Task: estimate the DFT (PBEsol) result for Pd$_4$Mg$_3$Al intermetallic in I4/mmm.
Answer: cell volume V 241.8 Å³, number of atoms in the cell 16 and volume per atom 15.11 Å³

Q: What does DFT (PBEsol) give for Ba$_2$MgZnN (barium magnesium zinc nitride) in P4/mmm?
A: The conventional cell volume (Z = 1) is 132.3 Å³ and the volume per atom is 26.47 Å³.